- RaSr2(PO4)2 (space group R-3m): r²SCAN field gradient Vzz (Ra) -42.3 ×10²¹ V/m², field gradient's asymmetry (Ra) 0.00, field gradient Vzz (Sr) 0.00 ×10²¹ V/m², field gradient Vzz (P) -0.79 ×10²¹ V/m², field gradient's asymmetry (P) 0.00
- MgB2C2 (space group #58): r²SCAN theoretical band gap 1.58 eV
- SrMg2Sn2 (space group I4/mmm), +2.4% uniaxial strain along [110]: HSE lowest optical phonon at the zone centre (negative if imaginary) 31.49 cm⁻¹
- HfSnO4 (space group I-4m2): r²SCAN (remark: signs depend on the cell's orientation) Pockels coefficient (r51) 2.25 pm/V, Pockels coefficient (r13) 1.32 pm/V
- Ru2MnHf (space group #123): r²SCAN elastic constant (C11) 349 GPa, elastic constant (C12) 110 GPa, elastic constant (C13) 142 GPa, elastic constant (C33) 327 GPa, elastic constant (C44) 119 GPa, elastic constant (C66) 94.3 GPa
- La3Sc2Ga4 (space group C2/m): r²SCAN states at the Fermi level 0.69 per eV per atom
- CrO(SeO4) (space group P-1), at 300 K: r²SCAN frequency below which heat is carried in 100 nm grains (50%) 91 cm-1, frequency below which heat is carried in 100 nm grains (90%) 348 cm-1
- rock-salt MgO, substitutional hafnium on the magnesium site (Hf_Mg): DD-RSH-CAM emission width at 300 K (hole capture at charge +1) 0.83 eV